First-principles data

| compound | symmetry | system | theory | remark | result |
|---|---|---|---|---|---|
| BaSb₃ | P2₁/c | - | revPBE0 | - | computed smallest direct gap 1.737 eV; median energy of the optical transitions 3.453 eV |
| BaGeLa₂N₄ | Cmcm | - | HSE06 hybrid DFT | - | computed band gap 1.44 eV |
| F₆LiMoRb₂ | Fm3̄m | - | DFT (PBEsol) | - | lowest optical phonon at the zone centre (negative if imaginary) 93.06 cm⁻¹ |
| S₃Se₂TeZr₃ | P3m1 | biaxial ε∥ = -2.4%, (0001) plane | DFT-LDA | - | volume 22.2 Å³/atom |
| Sc2PN | P4/mmm | - | PET-OMat-S (machine-learned potential) | - | lowest optical phonon at the zone centre (negative if imaginary) -221.5 cm⁻¹ |
| Zr2NiPt | Pmc21 | - | DFT (PBEsol) | - | density of states within about 0.2 eV of the Fermi level 0.805 states/eV per atom |
| B₄CrMo₃ | Amm2 | - | r2SCAN meta-GGA | - | magnetisation 0.26 T; spin polarisation at Fermi level 8 % |
| Co₃MnS₄ | P4̄3m | - | r2SCAN+U and HSE06 | signs depend on the cell's orientation | piezoelectric strain coefficient (d14) -10.3 pC/N |